- SrCaAg2P2 (P-3m1, #164): r2SCAN density of states effective mass for electrons 3.0 mₑ, effective conduction band density of states (300 K) 1.3e+20 per cm³, spacing of the two lowest CBs 0.10 eV, hole effective mass 0.19 mₑ, hole DOS mass mdh 0.37 mₑ, Nv at 300 K 5.8e+18 per cm³
- BaBiZnF7 (P21/c, #14): r2SCAN density of states effective mass for electrons 3.9 mₑ, effective conduction band density of states (300 K) 1.9e+20 per cm³, spacing of the two lowest CBs 0.00 eV, hole effective mass 9.6 mₑ, hole DOS mass mdh 8.6 mₑ, Nv at 300 K 6.3e+20 per cm³
- Cu2B2Se3S (C2, #5): r2SCAN density of states effective mass for electrons 0.46 mₑ, effective conduction band density of states (300 K) 7.8e+18 per cm³, spacing of the two lowest CBs 0.91 eV, hole effective mass 0.48 mₑ, hole DOS mass mdh 0.67 mₑ, Nv at 300 K 1.4e+19 per cm³
- RbInH4 (I41/a, #88): r2SCAN density of states effective mass for electrons 0.54 mₑ, effective conduction band density of states (300 K) 9.9e+18 per cm³, spacing of the two lowest CBs 0.01 eV, hole effective mass 1.3 mₑ, hole DOS mass mdh 3.2 mₑ, Nv at 300 K 1.4e+20 per cm³
- AgCmS2 (P21/c): r2SCAN density of states effective mass for electrons 0.59 mₑ, effective conduction band density of states (300 K) 1.1e+19 per cm³, energy difference from the first conduction band to the next with the same spin 0.47 eV, hole effective mass 1.1 mₑ, hole DOS mass mdh 3.5 mₑ, Nv at 300 K 1.6e+20 per cm³
- K2SmHoTe4 (P2/m, #10): r2SCAN+rVV10 density of states effective mass for electrons 1.0 mₑ, effective conduction band density of states (300 K) 2.6e+19 per cm³, spacing of the two lowest CBs 0.02 eV, hole effective mass 0.51 mₑ, hole DOS mass mdh 1.0 mₑ, Nv at 300 K 2.5e+19 per cm³
- C15H16N2O (Cc, #9): r2SCAN+rVV10 density of states effective mass for electrons 5.0 mₑ, effective conduction band density of states (300 K) 2.8e+20 per cm³, spacing of the two lowest CBs 0.14 eV, hole effective mass 3.0 mₑ, hole DOS mass mdh 5.2 mₑ, Nv at 300 K 3e+20 per cm³
- BaMgTe2O7 (Ama2, #40): r2SCAN density of states effective mass for electrons 2.4 mₑ, effective conduction band density of states (300 K) 9.6e+19 per cm³, spacing of the two lowest CBs 0.72 eV, hole effective mass 2.3 mₑ, hole DOS mass mdh 4.3 mₑ, Nv at 300 K 2.2e+20 per cm³
- Bi14O16(SeO4)5 (C2): r2SCAN density of states effective mass for electrons 1.0 mₑ, effective conduction band density of states (300 K) 2.6e+19 per cm³, spacing of the two lowest CBs 0.12 eV, hole effective mass 8.0 mₑ, hole DOS mass mdh 8.4 mₑ, Nv at 300 K 6.1e+20 per cm³
- CuGaAl4Se8 (P-42m): r2SCAN density of states effective mass for electrons 0.31 mₑ, effective conduction band density of states (300 K) 4.3e+18 per cm³, spacing of the two lowest CBs 0.42 eV, hole effective mass 1.5 mₑ, hole DOS mass mdh 4.8 mₑ, Nv at 300 K 2.6e+20 per cm³
- FrGdCdTe3 (Cmcm, #63): r2SCAN+rVV10 density of states effective mass for electrons 24 mₑ, effective conduction band density of states (300 K) 3e+21 per cm³, energy difference from the first conduction band to the next with the same spin 0.00 eV, hole effective mass 0.57 mₑ, hole DOS mass mdh 0.87 mₑ, Nv at 300 K 2e+19 per cm³
- SrPdCr2O8 (P-3): r2SCAN density of states effective mass for electrons 11 mₑ, effective conduction band density of states (300 K) 8.7e+20 per cm³, energy difference from the first conduction band to the next with the same spin 0.03 eV, energy offset to the CBM of the other spin channel 0.51 eV, hole effective mass 4.9 mₑ, hole DOS mass mdh 5.6 mₑ
- Ba2ZnS2F2 (P-4m2, #115): r2SCAN density of states effective mass for electrons 0.42 mₑ, effective conduction band density of states (300 K) 6.9e+18 per cm³, spacing of the two lowest CBs 0.60 eV, hole effective mass 1.9 mₑ, hole DOS mass mdh 5.3 mₑ, Nv at 300 K 3e+20 per cm³
- ordered SrTe0.5Se0.5 (P4/mmm, #123): r2SCAN+rVV10 density of states effective mass for electrons 0.58 mₑ, effective conduction band density of states (300 K) 1.1e+19 per cm³, spacing of the two lowest CBs 0.00 eV, hole effective mass 0.70 mₑ, hole DOS mass mdh 1.2 mₑ, Nv at 300 K 3.5e+19 per cm³
- SrMg2ZnF8 (Cmmm, #65): r2SCAN density of states effective mass for electrons 0.55 mₑ, effective conduction band density of states (300 K) 1e+19 per cm³, spacing of the two lowest CBs 2.78 eV, hole effective mass 6.0 mₑ, hole DOS mass mdh 11 mₑ, Nv at 300 K 9.2e+20 per cm³
- NaCa3SbO6 (R-3c, #167): r2SCAN density of states effective mass for electrons 0.44 mₑ, effective conduction band density of states (300 K) 7.3e+18 per cm³, spacing of the two lowest CBs 1.30 eV, hole effective mass 3.4 mₑ, hole DOS mass mdh 5.8 mₑ, Nv at 300 K 3.5e+20 per cm³
- Rb3TaTeSe3 (R3m, #160): r2SCAN+rVV10 density of states effective mass for electrons 2.1 mₑ, effective conduction band density of states (300 K) 7.7e+19 per cm³, spacing of the two lowest CBs 0.00 eV, hole effective mass 2.2 mₑ, hole DOS mass mdh 2.9 mₑ, Nv at 300 K 1.2e+20 per cm³
- LiSnSbCl6 (P312): r2SCAN+rVV10 density of states effective mass for electrons 1.9 mₑ, effective conduction band density of states (300 K) 6.5e+19 per cm³, spacing of the two lowest CBs 0.00 eV, hole effective mass 1.1 mₑ, hole DOS mass mdh 1.1 mₑ, Nv at 300 K 2.9e+19 per cm³
- Cs2RbSiF7 (Cmmm, #65): r2SCAN density of states effective mass for electrons 0.47 mₑ, effective conduction band density of states (300 K) 8.1e+18 per cm³, spacing of the two lowest CBs 0.90 eV, hole effective mass 2.5 mₑ, hole DOS mass mdh 11 mₑ, Nv at 300 K 8.9e+20 per cm³
- SrAgZn2F8 (I-4, #82): r2SCAN density of states effective mass for electrons 6.5 mₑ, effective conduction band density of states (300 K) 4.1e+20 per cm³, energy difference from the first conduction band to the next with the same spin 4.00 eV, energy offset to the CBM of the other spin channel 4.01 eV, hole effective mass 9.3 mₑ, hole DOS mass mdh 9.9 mₑ
- Y3Ag4InS8 (R-3m): r2SCAN+rVV10 density of states effective mass for electrons 0.24 mₑ, effective conduction band density of states (300 K) 3e+18 per cm³, spacing of the two lowest CBs 2.18 eV, hole effective mass 0.73 mₑ, hole DOS mass mdh 2.3 mₑ, Nv at 300 K 8.5e+19 per cm³
- C20H30Se (C2): r2SCAN+rVV10 density of states effective mass for electrons 5.6 mₑ, effective conduction band density of states (300 K) 3.3e+20 per cm³, spacing of the two lowest CBs 0.16 eV, hole DOS mass mdh 15 mₑ, Nv at 300 K 1.4e+21 per cm³, splitting of the top two valence bands 0.27 eV
- SrTiO3 (R-3c): r2SCAN density of states effective mass for electrons 2.4 mₑ, effective conduction band density of states (300 K) 9.1e+19 per cm³, spacing of the two lowest CBs 0.00 eV, hole effective mass 2.0 mₑ, hole DOS mass mdh 7.3 mₑ, Nv at 300 K 4.9e+20 per cm³
- KVMo2O8 (C2/c, #15): r2SCAN+U density of states effective mass for electrons 3.3 mₑ, effective conduction band density of states (300 K) 1.5e+20 per cm³, energy difference from the first conduction band to the next with the same spin 0.06 eV, energy offset to the CBM of the other spin channel 0.53 eV, hole effective mass 14 mₑ, hole DOS mass mdh 9.0 mₑ
- K2HgF4 (Fdd2, #43): r2SCAN density of states effective mass for electrons 0.68 mₑ, effective conduction band density of states (300 K) 1.4e+19 per cm³, spacing of the two lowest CBs 1.98 eV, hole effective mass 5.5 mₑ, hole DOS mass mdh 19 mₑ, Nv at 300 K 2.1e+21 per cm³
- C24H24N2O12 (P-1, #2): r2SCAN+rVV10 density of states effective mass for electrons 20 mₑ, effective conduction band density of states (300 K) 2.3e+21 per cm³, spacing of the two lowest CBs 1.22 eV, hole effective mass 12 mₑ, hole DOS mass mdh 9.9 mₑ, Nv at 300 K 7.8e+20 per cm³
- Cu2MgS2 (P-3m1, #164): r2SCAN density of states effective mass for electrons 0.20 mₑ, effective conduction band density of states (300 K) 2.2e+18 per cm³, spacing of the two lowest CBs 1.57 eV, hole effective mass 0.92 mₑ, hole DOS mass mdh 3.0 mₑ, Nv at 300 K 1.3e+20 per cm³
- FrK2CoO2 (I4/mmm, #139): r2SCAN density of states effective mass for electrons 3.0 mₑ, effective conduction band density of states (300 K) 1.3e+20 per cm³, energy difference from the first conduction band to the next with the same spin 0.51 eV, hole effective mass 8.7 mₑ, hole DOS mass mdh 15 mₑ, Nv at 300 K 1.4e+21 per cm³
- Li2Mg2MnFe(PO4)4 (P1): r2SCAN+U density of states effective mass for electrons 15 mₑ, effective conduction band density of states (300 K) 1.5e+21 per cm³, energy difference from the first conduction band to the next with the same spin 0.51 eV, hole DOS mass mdh 19 mₑ, Nv at 300 K 2.2e+21 per cm³, VB1–VB2 splitting in the spin channel of the VBM 0.31 eV
- Cs2PaOI5 (I4mm, #107): r2SCAN+rVV10 density of states effective mass for electrons 26 mₑ, effective conduction band density of states (300 K) 3.2e+21 per cm³, spacing of the two lowest CBs 0.07 eV, hole effective mass 1.1 mₑ, hole DOS mass mdh 3.1 mₑ, Nv at 300 K 1.4e+20 per cm³
- SrCo(PO4)2 (P-1, #2): r2SCAN+U density of states effective mass for electrons 6.9 mₑ, effective conduction band density of states (300 K) 4.6e+20 per cm³, energy difference from the first conduction band to the next with the same spin 0.60 eV, hole effective mass 8.0 mₑ, hole DOS mass mdh 6.5 mₑ, Nv at 300 K 4.1e+20 per cm³
- Sm5Tb3N8 (R-3m, #166): r2SCAN density of states effective mass for electrons 0.42 mₑ, effective conduction band density of states (300 K) 6.7e+18 per cm³, spacing of the two lowest CBs 0.00 eV, hole effective mass 0.45 mₑ, hole DOS mass mdh 1.1 mₑ, Nv at 300 K 3e+19 per cm³